## hexagonal Sm2(OH)3F3 (P-6)
vdW-DF-cx results
unit cell volume: 120.0 Å³
number of atoms in the cell: 11
volume per atom: 10.91 Å³

## orthorhombic Ba4AuN (Cmcm)
r2SCAN results
cell volume V (24 atoms): 1011 Å³

## trigonal mercury selenide (P3_221)
PET-OMAD-S (machine-learned potential) results
unit cell volume (6 atoms): 152.0 Å³

## monoclinic Rb2CaCd2O4 (C2/m)
OFR2 results
cell volume: 334.1 Å³
number of formula units Z: 2
volume per atom: 18.56 Å³